Computed values

* Ag$_{2}$Ti$_{2}$VO$_{6}$(PO$_{4}$) (Pna2$_{1}$), species: O2: r2SCAN+rVV10 energy to give off O2 2.13 eV per molecule, mass that the first step gives off as O2 2.3 %